Calculated properties

Formula, Space group, System, Functional, Remark, Result
triclinic C₂₄H₂₀ClNO₂Te₂, "P1̄, triclinic", -, mTASK, -, computed smallest direct gap 1.127 eV
monoclinic La₄Mg₃Co₂, "P2/m, monoclinic", -, DFT-r2SCAN, -, average net Bader charge per La atom 0.88 e; average net Bader charge per Mg atom -0.15 e; average net Bader charge per Co atom -1.53 e
monoclinic WAl₄(001) surface, "Cm, monoclinic", "outermost layer W, subsurface 2 Al and, on the other side, outermost layer 2 Al, subsurface Al", DFT-r2SCAN, -, average surface energy of the two slab faces 1.81 J/m^2; mean direction-averaged surface stress (tensile positive) 1.1 N/m
La2Sc2Ge2H, I4/mmm, -, DFT-r2SCAN, -, Ge 4s orbital occupancy per atom 1.4; centroid of the occupied Ge 4s PDOS (EF = 0) -8.23 eV; Ge 4p orbital occupancy per atom 3.2; centroid of the occupied Ge 4p PDOS (EF = 0) -2.02 eV; H 1s orbital occupancy per atom 1.2; centroid of the occupied H 1s PDOS (EF = 0) -6.04 eV
ZrP2O7, Pnnm, -, DFT-r2SCAN, has imaginary modes, most negative phonon frequency -82 1/cm; maximum phonon wavenumber 1297 1/cm
hexagonal Sc₂Cu₁₇, "P6₃/mmc, hexagonal", -, "r²SCAN, quasi-harmonic to first order", -, r²SCAN orientation-averaged coefficient of linear thermal expansion at 300 K 14.8 ppm/K; r2SCAN average linear TEC in the range 300–1000 K 15.5 ppm/K; average Grüneisen parameter at 300 K (r2SCAN) 1.98; constant-volume thermal pressure coefficient at 300 K from the r2SCAN functional 6.08 MPa/K
trigonal SrYPt₂P₂, "P3̄m1, trigonal", "neutral boron interstitial, 24-atom supercell, elemental reference states", MACE-MPA-0 (machine-learned potential), -, E_form 1.73 eV
ScCuZn2, Fm-3m, -, DFT-r2SCAN, -, imaginary dielectric function ε2 (interband only) at 3 eV 8.9; imaginary dielectric function ε2 (interband only) at 5 eV 11